Task: estimate the r2SCAN meta-GGA result for RbCsTeSe [P3m1].
Answer: lattice parameter a 5.760 Å and cell parameter along the c axis 6.484 Å

Task: estimate the BEEF-vdW result for Mo₃Fe₂O₈ [P6₃mc].
Answer: lattice parameter a 5.840 Å and cell parameter along the c axis 10.016 Å
When it is measured, a = 5.782, c = 10.053 Å (kamiokite).